Simulation summary

With MS2, we obtain for orthorhombic TiHfMg4Se8 in No. 17 a cell volume V of 672.6 Å³ and a number of formula units Z of 2.